Computed values

With DFT-r2SCAN, we obtain for LaHfIr2Zn (I-4m2) a color coordinate L* of 77, an a* of 0.00, a b* of 2 and a CIELAB chroma C* of 2.
Calculations on Sc2Au4Al3 (Cmce) with DFT-r2SCAN yield a color coordinate L* of 76, an a* of 2, a b* of 7 and a CIELAB chroma C* of 8.